Calculated properties

Dy2MgSi2 (P4/mbm) / GGA-PBE / conventional cell volume (Z = 2) 216.4 Å³
Co2In4Nd5 (Pbam) / GGA-PBE / cell volume V 561.4 Å³ / number of formula units Z 2